Computed values

Crystal, Space group, Theory, Remark, Result
alpha-zirconium monosilicide, "Pnma, #62", DFT-PBEsol, -, unit cell volume (Z = 4) 138.3 Å³; volume per atom 17.28 Å³
CeLa3, "Pm-3m, #221", PET-OMat-S (machine-learned potential), -, unit cell volume (Z = 1) 139.2 Å³
EuLaO6ScZr, "Pc, #7", DFT-r2SCAN, -, unit cell volume (Z = 2) 270.6 Å³
Co6NiRh4Ru, "P-1, #2", DFT-HSE06, doubtful, unit cell volume 156.6 Å³; number of atoms in the cell 12; volume per atom 13.05 Å³